Calculated properties

DFT (LDA) predicts that 1T-CrSe2 has a volume of the unit cell of 55.92 Å³, a number of atoms in the cell of 3 and a volume per atom of 18.64 Å³. hybrid DFT (HSE06) gives SrLa2ZrO6 (space group R3, #146) a volume of the unit cell (hexagonal axes) of 480.4 Å³ and a number of atoms in the cell of 30. DFT (r2SCAN) predicts that BaMgAgBi (space group F-43m, #216) has a volume of the unit cell (Z = 4) of 478.1 Å³. vdW-DF2 gives HfNbCS (space group P-6m2) a volume of the unit cell of 122.9 Å³ and a number of atoms in the cell of 8. DFT (r2SCAN) gives UAl4 (space group I4/mmm, #139) a volume of the unit cell of 196.0 Å³, a number of atoms in the cell of 10 and a volume per atom of 19.60 Å³. r2SCAN+rVV10 gives Tb7MnI12 (space group R-3, #148) a volume of the unit cell (hexagonal axes, Z = 3) of 2197 Å³. LAK predicts that PbTiO2S (space group Pmm2, #25) (remark: doubtful: it relaxed to a cell whose proportions differ from the given one's by over 8%) has a volume of the unit cell (5 atoms) of 88.55 Å³ and a volume per atom of 17.71 Å³. MACE-MPA-0 (machine-learned potential) predicts that CsGeBiI6 (space group P-31m, #162) has a volume of the unit cell of 920.3 Å³ and a number of atoms in the cell of 18.